formula	space group	system	theory	density of states within about 0.2 eV of the Fermi energy [states/eV per atom]
barium platinum gold germanide (BaPtAuGe₂)	I4̄m2, No. 119	-	optPBE-vdW	0.585
Au-In-Bi compound AuIn₆Bi₂	P2/m, No. 10	(100) facet, 13.4 Å thick	DFT-r2SCAN	0.395